Calculated properties

We ran PET-MAD-S 1.6 (machine-learned potential) on Cs2TeF4Cl2 [I4/mmm] and found that its bulk modulus B is 15 GPa.
When the copper chromium hafnium sulfide CuCrHfS$_{4}$ [Imma, no. 74] (at 300 K) is calculated with r²SCAN, the phonon thermal conductivity along the a axis is 7.1 W/(m·K), the κ$_{L}$,b is 7.5 W/(m·K) and the lattice thermal conductivity along the c axis is 5.8 W/(m·K).
When a S-on-F substitution ($\mathrm{S_{F}}$) in C$_{17}$H$_{10}$AgF$_{5}$N$_{4}$O$_{2}$ [P$\bar{1}$, no. 2] (site 2i at 0.39 0.67 0.2, in equilibrium with the phases into which the crystal would decompose) is calculated with r²SCAN+rVV10 with HSE06 band edges, the defect formation enthalpy with the Fermi energy at midgap is 1.63 eV.
We ran r²SCAN on La$_{2}$Si$_{2}$O$_{7}$ [P2$_{1}$/c, no. 14] and found that its O 2p orbital occupancy per atom is 5.0 and its occupied O 2p band center relative to the valence band maximum is -2.01 eV.
When Ta2W3Mo4 [P-3m1] is calculated with r²SCAN, the volume per atom is 16.1 Å3/atom.
When Cd$_{5}$STe$_{4}$ [R3m, no. 160] (-0.8% uniaxial strain along [1-100]) is calculated with GGA-PBEsol, the energy difference ΔE with respect to the unstrained lattice is 0.261 meV per atom and the σ (uniaxial, tension positive) is -0.324 GPa.
We ran r²SCAN on Hf2VAl [P4/mmm] and found that its d$_{NN}$(Hf–V) is 2.86 Å and its d$_{NN}$(Hf–Al) is 2.92 Å.
When intermetallic Sc$_{4}$Cu$_{3}$In [R$\bar{3}$m, no. 166] is calculated with r²SCAN, the Fermi-level density of states is 0.72 per eV per atom.
When Zr2Be3Si [Fmmm] is calculated with r²SCAN, the formation energy from the elements is -0.51 eV/atom.
We ran r²SCAN on SrCaMg2In2 [P-3m1] and found that its computed energy band gap is 0.00 eV.
When the calcium gallium chloride CaGa$_{2}$Cl$_{8}$ [C2/m, no. 12] is calculated with r²SCAN+rVV10, the zz component of the Ca electric-field-gradient tensor in its principal axis system is 1.44 ×10²¹ V/m², the EFG asymmetry parameter η at the Ca site is 0.76, the magnitude of the Ca quadrupole coupling constant is 1.42 MHz, the highest nuclear quadrupole resonance frequency of calcium is 0.286 MHz, the zz component of the Ga electric-field-gradient tensor in its principal axis system is -4.88 ×10²¹ V/m² and the EFG asymmetry parameter η at the Ga site is 0.14.
When Hf$_{4}$CS$_{5}$ [C2/m, no. 12] is calculated with r²SCAN, the shear elastic modulus is 63.2 GPa, the Young's modulus (Y) is 153 GPa, the negative ratio of transverse to axial strain is 0.21, the mass density is 7.83 g cm⁻³, the bulk modulus (K) is 85.8 GPa and the universal elastic anisotropy index is 0.37.
When amorphous Zr63Al22Cu15 is calculated with r²SCAN (remark: a learned potential made the glass), the ρ is 6.075 g cm⁻³, the average atomic coordination is 12.123, the average bond length is 3.039 Å and the ΔE$_{f}$ is -0.159 eV/atom.
When the (10-12) surface of BiScRuO6 [P-31c] (ending in 2 O over O) is calculated with r²SCAN, the site-projected magnetic moment of the outermost Ru atoms is 0.43 Bohr magnetons.
When C$_{24}$H$_{20}$FeN$_{10}$O$_{2}$ [P$\bar{1}$, no. 2] is calculated with r²SCAN+rVV10, the conduction-band density-of-states effective mass is 8.1 m_0, the N$_{c}$ at room temperature is 5.8e+20 cm⁻³, the energy of the next same-spin conduction band above the lowest conduction band is 0.00 eV, the DOS effective mass m*$_{DOS}$ (holes) is 12 m_0, the 300 K effective density of valence-band states N$_{V}$ is 9.9e+20 cm⁻³ and the E(VB) − E(VB−1) in the spin channel of the valence-band maximum is 1.29 eV.
When intermetallic ZrZnCu$_{4}$ [F$\bar{4}$3m, no. 216] (on the lattice of ZrAuCu4) is calculated with r²SCAN+rVV10, the near-Fermi-level density of states (DOS, window half-width ≈ 0.2 eV) is 0.242 states/eV per atom.